DFT results

Within r2SCAN+U, Mn<sub>6</sub>TaO<sub>12</sub> (R-3, No. 148) is found to have a density ρ of 5.78 g/cm3.
Within PET-MAD-S 1.6 (machine-learned potential), LaPdAs2 (R-3m) (remark: doubtful: it relaxed to a cell whose proportions differ from the given one's by over 8%; without LO-TO splitting) is found to have a maximum zone-center phonon frequency (no LO-TO splitting) of 144 cm⁻¹.
NbCr2P (Cmcm) was studied in r2SCAN, where its DOS at E<sub>F</sub> equals 0.55 per eV per atom.
Si on O's site in amorphous HfAl2O5 (mean over sites) was studied in HSE06 (remark: this method missed its lab check; a learned potential made the glass), where its vertical trap level above the valence band edge for q = +1 → +2 equals 2.13 eV, its vertical defect level below E<sub>c</sub>, charge state +1 to +2 equals 3.60 eV, its vertical trap level above the valence band edge for q = +1 → 0 equals 5.00 eV, its vertical defect level below E<sub>c</sub>, charge state +1 to 0 equals 0.73 eV, its vertical trap level above the valence band edge for q = 0 → +1 equals 2.45 eV and its vertical defect level below E<sub>c</sub>, charge state 0 to +1 equals 3.28 eV.
Within r2SCAN, Gd-155 Moessbauer spectrometry of GdTi<sub>2</sub>O<sub>5</sub> (Pbam, No. 55) is found to have a δ(Gd) relative to the SmPd<sub>3</sub> source of 0.62 mm/s, a Mössbauer quadrupole coupling of gadolinium of 6.03 mm/s, an EFG tensor eigenvalue V<sub>zz</sub> for Gd of 13.7 ×10²¹ V/m² and an EFG asymmetry parameter η at the Gd site of 0.97.
Within r2SCAN, Y<sub>3</sub>Ag<sub>2</sub>Al<sub>7</sub> (R-3m, No. 166) is found to have a largest phonon frequency in the Brillouin zone of 407 cm⁻¹, a phonon band centre of 199 cm⁻¹, a Debye temperature θ<sub>D</sub> from the average phonon frequency of 381 K, a width of the largest phonon bandgap of 15 cm⁻¹, a ZPE of 37.0 meV/atom and a c<sub>V</sub>(298 K) of 0.409 J g⁻¹ K⁻¹.
SrZrGeO<sub>5</sub> (C2/c, No. 15) was studied in r2SCAN, where its average Bader volume per Sr atom equals 17.1 Å^3, its average Bader volume per Zr atom equals 10.0 Å^3, its average Bader volume per Ge atom equals 8.0 Å^3 and its average Bader volume per O atom equals 15.6 Å^3.
Within PBEsol, a (010) film of RbCo3O6 (about 13 Å thick (on the ordered crystal's own axes), with Ir for the outermost Co) is found to have an electron work function of 4.64 eV.
LiAgTcBr6 (P-31c) was studied in r2SCAN+rVV10, where its highest spin moment in any atom-centred sphere equals 2.15 μ_B.
Ti<sub>2</sub>Cu<sub>3</sub> (I4/mmm, No. 139) (+1% (001) biaxial strain, out-of-plane dimension fixed) was studied in optB88-vdW, where its theoretical bandgap equals 0.00 eV.
Within r2SCAN, KHoS2 (R-3m) (remark: no self-trapped carrier was found) is found to have a stabilisation energy of the self-trapped hole relative to the delocalised hole of 0.00 eV.
SrLa2ZrO6 (R-3) was studied in PBEsol, where its average electron effective mass equals 0.54 m0.
LiCo<sub>5</sub>S<sub>8</sub> (F-43m, No. 216) was studied in r2SCAN, where its theoretical bandgap equals 0.00 eV.
Within r2SCAN with HSE06 band edges, Te on Zr's site in CaZr2TeO8 (Cmmm) (remark: further charges may be stable) is found to have an emission FWHM at 300 K for electron capture in charge state +1 of 0.69 eV.
Within r2SCAN+rVV10, TaNb<sub>3</sub>S<sub>8</sub> (R-3m, No. 166) is found to have an energy of exfoliation of 21.9 meV/Å^2, an energy cost per atom of exfoliating a layer of 72 meV/atom, an exfoliation energy E<sub>exf</sub> referenced to a more stable stacking sequence of 24.0 meV/Å^2, a monolayer density of states at the Fermi level of 0.60 per eV per atom and a work function of the layer of 5.38 eV.
ZnCoFe<sub>4</sub>O<sub>8</sub> (R3m, No. 160) was studied in r2SCAN, where its MFA critical temperature T<sub>c</sub> equals 709 K, its θ<sub>CW</sub> equals -862 K and its magnon energy bandwidth equals 131 meV.